Calculated properties

InFeO3 [Pm-3m] by PBE (remark: another spin order may be lower) → net moment per formula unit 2.74 μB
NaAuO2 [Cmcm, no. 63] by r2SCAN → net magnetic moment 0.00 μB per formula unit
LaPdGa6 [P4/mmm, no. 123] by r²SCAN+rVV10 → magnetic moment per formula unit 0.00 μB
LaNdAcMnPO3Te [P4/nmm] by HSE06 (remark: 4f moments left out) → total spin moment per formula unit 0.00 μB